Calculations on a neutral aluminum-on-zirconium antisite in Zr-Ni-Al compound Zr$_2$NiAl$_8$ (space group P4/mmm) (33-atom cell) with TM yield a density of states within about 0.4 eV of the Fermi level of 0.366 states/eV per atom.
Calculations on the scandium ruthenium phosphide Sc$_2$Ru$_{12}$P$_7$ (space group P$\bar{6}$) with GGA-PBEsol yield a density of states within about 0.4 eV of the Fermi level of 0.529 states/eV per atom.
With BEEF-vdW, we obtain for the barium manganese iron oxide Ba$_3$Mn$_2$FeO$_9$ (space group P3m1) (-1.5% biaxial strain in the (0001) plane) a density of states within about 0.4 eV of the Fermi level of 0.428 states/eV per atom, a spin polarisation near the Fermi level of 31.32 % and a largest spin moment on one atom of 3.132 μB.
Calculations on mercury on the zinc site in silver zinc fluoride Ag$_2$ZnF$_5$ (space group Cc) (1 in 4) with LDA (remark: doubtful: the average over energy may be far from the value at the Fermi level itself, and can even change the other way) yield a density of states within about 0.4 eV of the Fermi level of 0.453 states/eV per atom.
With r²SCAN+rVV10, we obtain for a neutral vacancy on the rhodium sublattice in Mg-Zr-Rh compound Mg$_2$ZrRh (space group C2/m) (32-atom cell) a density of states within about 0.4 eV of the Fermi level of 0.553 states/eV per atom.
Calculations on the hafnium molybdenum germanide HfMoGe (space group Pnma) (+0.5% uniaxial strain along [010]) with GGA-PBEsol yield a density of states within about 0.4 eV of the Fermi level of 0.460 states/eV per atom, an energy relative to the unstrained cell of 0.181 meV/atom and a uniaxial stress, positive in tension of 0.716 GPa.
Calculations on a neutral Se vacancy (next to 3 Mo) in Mo3ReS4Se4 (space group Pmm2) (24-atom cell) with rVV10 yield a density of states within about 0.4 eV of the Fermi level of 0.371 states/eV per atom.
Calculations on the lithium tantalum oxide LiTaO$_2$ (space group P3m1) (P3m1 order with 25% unlike pairs) with SCAN yield a density of states within about 0.4 eV of the Fermi level of 0.281 states/eV per atom.